Simulation summary

1. ABW-type RbAlSiO4, interstitial H, in the growth that favours it most: r2SCAN with HSE06 band edges formation energy with Fermi level at valence band top (charge +1) -1.47 eV, formation energy with Fermi level at valence band top (charge 0) 3.04 eV, formation energy with Fermi level at valence band top (charge -1) 6.54 eV
2. NiScAlS4 (Pnma): HSE06+D3 volume 19 Å³/atom